* monoclinic ordered BCl0.5Br2.5 in Pm, No. 6: HSE06+BSE binding energy E_bind of the lowest momentum-direct exciton 2.888 eV, lowest dipole-allowed exciton energy 3.705 eV
* orthorhombic Al4CoZr in Pmma, No. 51: r2SCAN imaginary part of the dielectric constant due to interband transitions at 3 eV 18, imaginary part of the dielectric constant due to interband transitions at 5 eV 11
* Ba3B2N4 in Immm: r²SCAN shifted to the HSE06 gap theoretical E_onset − E_g 0.46 eV, coefficient of direct absorption for 589 nm light 0.00 per μm, ideal solar cell efficiency for a 0.5 μm thick absorber with direct absorption only 4.5 %
* tetragonal Ga5HfMn2 in I4/mmm, No. 139, ferromagnetic order: LAK magnetization M 0.8 μB/atom